Computed values

At the r²SCAN level, Ti2PdAu in P4/mmm shows a field gradient Vzz (Ti) of 1.16 ×10²¹ V/m², a field gradient's asymmetry (Ti) of 0.27, a quadrupole coupling size (Ti) of 6.91 MHz, a highest NQR line (Ti) of 1.47 MHz, a field gradient Vzz (Pd) of -4.15 ×10²¹ V/m² and a field gradient's asymmetry (Pd) of 0.00.
According to r²SCAN, MnCoAl5 in P4/mmm has a field gradient Vzz (Mn) of -0.93 ×10²¹ V/m², a field gradient's asymmetry (Mn) of 0.00, a quadrupole coupling size (Mn) of 7.42 MHz, a highest NQR line (Mn) of 2.23 MHz, a field gradient Vzz (Co) of 3.23 ×10²¹ V/m² and a field gradient's asymmetry (Co) of 0.00.
At the r²SCAN level, tetragonal As₃GeZr₂ in P4̄m2 shows a field gradient Vzz (Zr) of -1.53 ×10²¹ V/m², a field gradient's asymmetry (Zr) of 0.37, a quadrupole coupling size (Zr) of 6.50 MHz, a highest NQR line (Zr) of 1.90 MHz, a field gradient Vzz (Ge) of -20.5 ×10²¹ V/m² and a field gradient's asymmetry (Ge) of 0.00.
At the r²SCAN level, monoclinic Lu₃O₃P in C2/m shows a field gradient Vzz (P) of 1.12 ×10²¹ V/m² and a field gradient's asymmetry (P) of 0.38.
According to r2SCAN+rVV10, monoclinic Br₂CdFK in P2₁/m has a field gradient Vzz (K) of 1.56 ×10²¹ V/m², a field gradient's asymmetry (K) of 0.50, a quadrupole coupling size (K) of 2.27 MHz, a highest NQR line (K) of 1.18 MHz, a field gradient Vzz (Cd) of -6.83 ×10²¹ V/m² and a field gradient's asymmetry (Cd) of 0.34.
At the r²SCAN level, MnFe2ZnC in P4/mmm shows a field gradient Vzz (Mn) of -9.63 ×10²¹ V/m², a field gradient's asymmetry (Mn) of 0.07, a quadrupole coupling size (Mn) of 76.9 MHz, a highest NQR line (Mn) of 23.0 MHz, a field gradient Vzz (Fe) of -9.41 ×10²¹ V/m² and a field gradient's asymmetry (Fe) of 0.08.
According to r²SCAN, orthorhombic Al₂GaTi₃ in Cmmm has a field gradient Vzz (Ga) of -7.88 ×10²¹ V/m², a field gradient's asymmetry (Ga) of 0.08, a quadrupole coupling size (Ga) of 32.6 MHz and a highest NQR line (Ga) of 16.3 MHz.
At the r²SCAN level, Ag2CoSn3Se8 in R-3m shows a field gradient Vzz (Ag) of 4.16 ×10²¹ V/m², a field gradient's asymmetry (Ag) of 0.00, a field gradient Vzz (Co) of -0.63 ×10²¹ V/m², a field gradient's asymmetry (Co) of 0.00, a quadrupole coupling size (Co) of 6.36 MHz and a highest NQR line (Co) of 1.36 MHz.
According to r²SCAN, tetragonal CaNi₄Si₄Y in P4/mmm has a field gradient Vzz (Ca) of -0.75 ×10²¹ V/m², a field gradient's asymmetry (Ca) of 0.00, a quadrupole coupling size (Ca) of 0.738 MHz, a highest NQR line (Ca) of 0.158 MHz, a field gradient Vzz (Y) of -0.24 ×10²¹ V/m² and a field gradient's asymmetry (Y) of 0.00.
At the r²SCAN level, orthorhombic LiN in Immm shows a field gradient Vzz (N) of -1.42 ×10²¹ V/m², a field gradient's asymmetry (N) of 0.14, a quadrupole coupling size (N) of 0.703 MHz and a highest NQR line (N) of 0.551 MHz.
According to r²SCAN, orthorhombic Ga₄Pd₃Y₂ in Cmce has a field gradient Vzz (Y) of -5.48 ×10²¹ V/m² and a field gradient's asymmetry (Y) of 0.69.
At the r²SCAN level, orthorhombic MgH₄C₄O₆ in I222 shows a field gradient Vzz (Mg) of -0.76 ×10²¹ V/m², a field gradient's asymmetry (Mg) of 0.69, a quadrupole coupling size (Mg) of 3.64 MHz and a highest NQR line (Mg) of 1.02 MHz.
At the r²SCAN level, orthorhombic La₁₁Pd₄Zn₉ in Cmmm shows a field gradient Vzz (Pd) of 12.0 ×10²¹ V/m², a field gradient's asymmetry (Pd) of 0.21, a quadrupole coupling size (Pd) of 191 MHz and a highest NQR line (Pd) of 56.7 MHz.
At the r2SCAN+U level, cubic MnO₃Sr in Pm3̄m shows a field gradient Vzz (Sr) of 0.00 ×10²¹ V/m², a field gradient Vzz (Mn) of 0.00 ×10²¹ V/m², a field gradient Vzz (O) of 12.7 ×10²¹ V/m², a field gradient's asymmetry (O) of 0.00, a quadrupole coupling size (O) of 7.88 MHz and a highest NQR line (O) of 2.36 MHz.
At the r²SCAN level, tetragonal GaMg₄Pd₃ in P4/mmm shows a field gradient Vzz (Ga) of -0.73 ×10²¹ V/m², a field gradient's asymmetry (Ga) of 0.00, a quadrupole coupling size (Ga) of 3.02 MHz and a highest NQR line (Ga) of 1.51 MHz.
According to r2SCAN+rVV10, monoclinic Br₂Cl₆Hf in C2/c has a field gradient Vzz (Hf) of 11.8 ×10²¹ V/m², a field gradient's asymmetry (Hf) of 0.97, a quadrupole coupling size (Hf) of 965 MHz, a highest NQR line (Hf) of 186 MHz, a field gradient Vzz (Br) of 131 ×10²¹ V/m² and a field gradient's asymmetry (Br) of 0.01.